Calculated properties

According to r2SCAN, AuPdSc (Cmcm) has a unscreened plasma energy of free electrons of 5.19 eV, a least unscreened plasma energy over polarisations of 4.84 eV, a lowest plasmon of 11.32 eV, a plasmonic quality −ε1/ε2 at 633 nm of 0.20, a sunlight absorbed by an opaque piece of 39 % and a daylight through a 10 nm film of 40 %.
At the r2SCAN level, Al<sub>5</sub>Ni<sub>4</sub>Pd (P4/mmm) shows a unscreened plasma energy of free electrons of 6.90 eV, a least unscreened plasma energy over polarisations of 6.33 eV, a lowest plasmon of 17.92 eV, a plasmonic quality −ε1/ε2 at 633 nm of 0.03, a sunlight absorbed by an opaque piece of 36 % and a daylight through a 10 nm film of 47 %.
According to r2SCAN, Ga<sub>3</sub>InPt<sub>4</sub>Sr<sub>2</sub> (P-4m2) has a unscreened plasma energy of free electrons of 4.79 eV, a least unscreened plasma energy over polarisations of 3.48 eV, a lowest plasmon of 12.41 eV, a plasmonic quality −ε1/ε2 at 633 nm of 0.69, a sunlight absorbed by an opaque piece of 33 % and a daylight through a 10 nm film of 33 %.
At the r2SCAN+rVV10 level, Y4SiSbSe2 (P2/m) shows a unscreened plasma energy of free electrons of 3.70 eV, a least unscreened plasma energy over polarisations of 3.61 eV, a lowest plasmon of 0.96 eV, a width of clear window above plasmon of 0.00 eV, a sunlight absorbed by an opaque piece of 62 % and a daylight through a 10 nm film of 43 %.
At the r2SCAN level, Ga<sub>2</sub>In<sub>3</sub>Ni<sub>4</sub> (C2/m) shows a unscreened plasma energy of free electrons of 4.51 eV, a least unscreened plasma energy over polarisations of 3.71 eV, a lowest plasmon of 13.67 eV, a plasmonic quality −ε1/ε2 at 633 nm of 0.09, a sunlight absorbed by an opaque piece of 40 % and a daylight through a 10 nm film of 28 %.
At the r2SCAN level, CCrTi (P-62m) shows a unscreened plasma energy of free electrons of 2.08 eV, a least unscreened plasma energy over polarisations of 2.01 eV, a lowest plasmon of 12.87 eV, a sunlight absorbed by an opaque piece of 45 %, a daylight through a 10 nm film of 15 % and a width of hyperbolic range of 0.00 eV.
At the r2SCAN level, OP<sub>3</sub>S<sub>3</sub>Sc<sub>8</sub> (R-3m) shows a unscreened plasma energy of free electrons of 2.73 eV, a least unscreened plasma energy over polarisations of 2.46 eV, a lowest plasmon of 17.89 eV, a plasmonic quality −ε1/ε2 at 633 nm of 0.06, a sunlight absorbed by an opaque piece of 52 % and a daylight through a 10 nm film of 53 %.
At the r2SCAN level, HfScW<sub>4</sub> (F-43m) shows a unscreened plasma energy of free electrons of 4.18 eV, a lowest plasmon of 20.18 eV, a sunlight absorbed by an opaque piece of 39 %, a daylight through a 10 nm film of 12 % and a mean interband ε2 from 800 to 2500 nm of 44.
According to r2SCAN, Nb2V3Ni (R-3m) has a unscreened plasma energy of free electrons of 3.64 eV, a least unscreened plasma energy over polarisations of 3.51 eV, a lowest plasmon of 9.85 eV, a sunlight absorbed by an opaque piece of 37 %, a daylight through a 10 nm film of 14 % and a width of hyperbolic range of 0.00 eV.
At the r2SCAN level, ZrTi2Ga5 (I4/mmm) shows a unscreened plasma energy of free electrons of 4.06 eV, a least unscreened plasma energy over polarisations of 3.16 eV, a lowest plasmon of 15.64 eV, a sunlight absorbed by an opaque piece of 45 %, a daylight through a 10 nm film of 19 % and a width of hyperbolic range of 0.00 eV.
At the r2SCAN level, AlGa<sub>4</sub>In<sub>3</sub>Sr<sub>2</sub> (P-4m2) shows a unscreened plasma energy of free electrons of 4.21 eV, a least unscreened plasma energy over polarisations of 2.07 eV, a lowest plasmon of 12.02 eV, a sunlight absorbed by an opaque piece of 38 %, a daylight through a 10 nm film of 16 % and a width of hyperbolic range of 0.22 eV.
At the r2SCAN level, Mo<sub>2</sub>W (I4/mmm) shows a unscreened plasma energy of free electrons of 7.95 eV, a lowest plasmon of 10.86 eV, a sunlight absorbed by an opaque piece of 35 %, a daylight through a 10 nm film of 15 %, a width of hyperbolic range of 0.00 eV and a mean interband ε2 from 800 to 2500 nm of 20.
According to r2SCAN, AlNi<sub>2</sub>Y<sub>6</sub> (Immm) has a unscreened plasma energy of free electrons of 1.64 eV, a least unscreened plasma energy over polarisations of 1.48 eV, a lowest plasmon of 12.64 eV, a plasmonic quality −ε1/ε2 at 633 nm of 0.27, a sunlight absorbed by an opaque piece of 43 % and a daylight through a 10 nm film of 29 %.
According to r2SCAN, CoGeU (P6<sub>3</sub>/mmc) has a unscreened plasma energy of free electrons of 1.31 eV, a least unscreened plasma energy over polarisations of 1.25 eV, a lowest plasmon of 15.97 eV, a sunlight absorbed by an opaque piece of 46 %, a daylight through a 10 nm film of 19 % and a width of hyperbolic range of 0.00 eV.
At the r2SCAN level, GaS<sub>4</sub>Sc<sub>6</sub> (Cmcm) shows a unscreened plasma energy of free electrons of 2.37 eV, a least unscreened plasma energy over polarisations of 1.88 eV, a lowest plasmon of 18.25 eV, a plasmonic quality −ε1/ε2 at 633 nm of 0.38, a sunlight absorbed by an opaque piece of 45 % and a daylight through a 10 nm film of 44 %.
At the r2SCAN level, CrFe<sub>2</sub>Ni (I4/mmm) shows a unscreened plasma energy of free electrons of 5.02 eV, a lowest plasmon of 12.51 eV, a sunlight absorbed by an opaque piece of 40 %, a daylight through a 10 nm film of 14 %, a width of hyperbolic range of 0.00 eV and a mean interband ε2 from 800 to 2500 nm of 22.